DFT results

1. TiNiCuAl in F$\bar{4}$3m, +0.5% biaxial strain in the (001) plane: hybrid DFT (HSE06) calculated band gap 0.00 eV
2. RbIF$_2$ in P6$_3$/mmc, on the lattice of CsIF2: PBEsol+D3(BJ) calculated band gap 2.01 eV
3. LiGeSi$_3$As$_4$ in Pbam, start: r²SCAN: GW (G0W0 from r2SCAN) calculated band gap 1.49 eV
4. ScZr2Bi in Cmcm, (001) surface, 4.3 Å film: hybrid DFT (HSE06) calculated band gap 0.00 eV